Task: estimate the PBEsol result for rhombohedral Na$_{4}$BaAs$_{2}$ (R$\bar{3}$m, #166) ((10$\bar{1}$0) in-plane biaxial strain of +2%).
Answer: m$_{h}$* (harmonic average over directions) 0.205 m_0, strain energy E$_{s}$ 3.442 meV per atom and mean in-plane normal stress in the tension-positive convention 1.026 GPa

Q: What does HSE06 give for tetragonal La$_{2}$InTe (P4/mmm, #123)?
A: The calculated bandgap is 0.0 eV.